Calculated properties

When BaFe2P4 (space group I4/mmm) is calculated with DFT-r2SCAN, the Fe–P nearest-neighbor distance is 2.18 angstrom and the Ba–P nearest-neighbor distance is 3.24 angstrom.